Simulation summary

tetragonal Pb2SnSe3 (I4/mmm) | PBEsol | cell volume V: 332.3 Å³ | number of atoms in the cell: 12
α-RuP4 (P21/c) | PET-MAD-S 1.6 (machine-learned potential) | cell volume V: 156.6 Å³ | number of formula units Z: 2 | volume per atom: 15.66 Å³
anti-K2NiF4-type Ca4Sb2O | SevenNet-0 (machine-learned potential) | unit cell volume (Z = 2): 363.9 Å³
Nb2MoTe4 (P-1) | r²SCAN+rVV10 | unit cell volume (14 atoms): 332.4 Å³
ZnAl2GeAs4 (I-42m) | r2SCAN | unit cell volume: 363.5 Å³ | number of formula units Z: 2 | volume per atom: 22.72 Å³
tetragonal barium zirconate (I4/mcm) | PET-MAD-S 1.6 (machine-learned potential) | unit cell volume (Z = 4): 296.8 Å³
hexagonal phosphorus triiodide (P63) | r²SCAN+rVV10 | conventional cell volume: 315.7 Å³ | number of formula units Z: 2 | volume per atom: 39.46 Å³
monoclinic tetrafluorobenzene (C2/c) | r²SCAN+rVV10 | cell volume (96 atoms): 1019 Å³
monoclinic Sr2ZrPbO6 (C2/m) | TM | volume of the conventional unit cell (Z = 2): 288.5 Å³
CsBa2SnS4Cl (P21/c) | PBE+D3 | volume of the unit cell: 1103 Å³ | number of formula units Z: 4
orthorhombic NiAl3Ge3 (Cmcm) | r2SCAN | cell volume (28 atoms): 523.9 Å³
trigonal ordered Sn0.6Ge0.4Se2 (P-3m1) | rVV10 | volume of the unit cell: 381.2 Å³ | number of atoms in the cell: 15
rhombohedral BaSrSbCl (R3m) | r2SCAN | conventional cell volume (hexagonal axes): 451.2 Å³ | number of formula units Z: 3
tetragonal RhGeRuO6 (P42nm) | r2SCAN | volume of the conventional unit cell (Z = 2): 181.6 Å³
rhombohedral CdAl4As4Se (R3m) | r2SCAN | cell volume (hexagonal axes, 30 atoms): 715.4 Å³ | volume per atom: 23.85 Å³
monoclinic Ba2InSe4 (P21/m) | r2SCAN | unit cell volume (Z = 2): 446.6 Å³